Simulation summary

compound, space group, case, functional, remark, CBM depth below vacuum [eV]
tetragonal BiIn2Te4(101) slab, "P4/nnc, no. 126", "terminated by a half-occupied layer of Te over a half-occupied layer of In, a half-occupied layer of Te and Te, from the bulk band edges", hybrid DFT (HSE06), -, 4.1
orthorhombic MgZn2Se2Te(100) slab, "Imm2, no. 44", thickness t = 8.3 Å, DFT-PBEsol, -, 3.6
trigonal Ba4Nb2O9(01-12) slab, "P-3m1, no. 164", "terminated by a half-occupied layer of O over Nb, from the bulk band edges", DFT (r2SCAN), -, 1.5
PdCuBr6, C2/m, "sheet, 1 layer", r²SCAN+D3(BJ), -, 6.0
tetragonal Ga2AsBi(110) slab, "I-42d, no. 122", thickness t = 19.1 Å, HSE12s+SOC, -, 4.0
DyNiBi, F-43m, "(111) surface, ending in Dy over Ni, from the bulk band edges", hybrid DFT (HSE06), 4f levels left out, 2.8
trigonal Ba3SrNb2O9(01-11) slab, "P-3m1, no. 164", "terminated by Ba over O, from the bulk band edges", DFT (r2SCAN), -, 0.6
Ba2CaB6O12, R-3c, "(10-14) surface, ending in O (out of BaO) over Ba (out of BaO) and B, from the bulk band edges", hybrid DFT (HSE06), -, 1.1
trigonal InAlVF6(0001) slab, "P312, no. 149", "terminated by a half-occupied layer of In over 3 F, from the bulk band edges", hybrid DFT (HSE06), -, 1.6
orthorhombic LiB13C2(110) slab, "Imma, no. 74", "terminated by B over B, from the bulk band edges", DFT (r2SCAN), -, 3.0
CuRuF7, Imma, "(101) surface, ending in F over Cu, from the bulk band edges", DFT (r2SCAN), -, 7.8
Y2S3, Pnma, "(100) surface, ending in S over Y and S, from the bulk band edges", DFT (r2SCAN), -, 4.7
orthorhombic SrGd2O4(100) slab, "Pnma, no. 62", "terminated by a half-occupied layer of Sr over O, O and Gd, from the bulk band edges", DFT (r2SCAN), -, 0.1
cubic In3GaSb4(110) slab, "P-43m, no. 215", "terminated by Sb over 2 In, from the bulk band edges", hybrid DFT (HSE06), -, 4.4
orthorhombic RbF·H2O(100) slab, "Pnma, no. 62", "terminated by O over 2 H, from the bulk band edges", hybrid DFT (HSE06), -, 1.6
cubic MgS2(110) slab, "Pa-3, no. 205", thickness t = 8.6 Å, TPSS, -, 3.2
tetragonal Ti3Ni4Sb4(001) slab, "I-42m, no. 121", "terminated by 2 Ni over Sb, from the bulk band edges", DFT (r2SCAN), -, 3.7
orthorhombic MgW2O6(100) slab, "Pmn21, no. 31", "terminated by MgO2 over 2 O, from the bulk band edges", r²SCAN+U, -, 3.7
Pb2SeTe, P2/m, "(110) surface, 11.5 Å film", HSE12, -, 3.8
Rb2CoCl4, Pnma, "(101) surface, ending in 2 Cl over Rb, from the bulk band edges", r²SCAN+U+rVV10, -, 2.8
trigonal InGaTe2, "P-3m1, no. 164", "2D sheet, 1 monolayer", r²SCAN+D3(BJ), doubtful, 3.9
trigonal lanthanum scandium borate(11-23) slab, -, "terminated by O over 2 O and B, from the bulk band edges", DFT (r2SCAN), -, 1.6
CaSnF6, Fm-3m, "(110) surface, ending in 2 F over CaSnF2, from the bulk band edges", DFT (r2SCAN), -, 3.8
orthorhombic LaBiO3(100) slab, "Pnma, no. 62", thickness t = 6.5 Å, DFT-PBEsol, -, 2.9
NH4AsO2, P21/c, "(10-1) surface, ending in HAs over HO2, from the bulk band edges", r²SCAN+rVV10, -, 1.2
tetragonal SrPdF4(100) slab, "I4/mcm, no. 140", "terminated by 2 F over SrPd, from the bulk band edges", DFT (r2SCAN), -, 4.9
CuAu-I ordered InGaAs2(001) slab, -, "terminated by a half-occupied layer of Ga over As, from the bulk band edges", r²SCAN+rVV10, -, 4.5
Sr2MgN2, Ibam, "(010) surface, ending in Sr over N, from the bulk band edges", hybrid DFT (HSE06), -, 0.4
monoclinic LiBH4·H2O(100) slab, "P21/c, no. 14", "terminated by H over H and H, from the bulk band edges", hybrid DFT (HSE06), -, 0.1
tetragonal magnesium monosulfide(101) slab, "P42/mnm, no. 136", thickness t = 10.5 Å, DFT (r2SCAN), -, 2.8
rhombohedral LaAuS2(10-10) slab, "R-3m, no. 166", thickness t = 7.7 Å, BEEF-vdW, -, 4.6
rhombohedral terbium ferroborate(11-23) slab, "R32, no. 155", "terminated by O (out of BO) over a half-occupied layer of B, Tb, O (out of 3 O), O, O, a half-occupied layer of Fe, BO, 2 O, a half-occupied layer of O and Fe, from the bulk band edges", r²SCAN+U, 4f levels left out, 4.4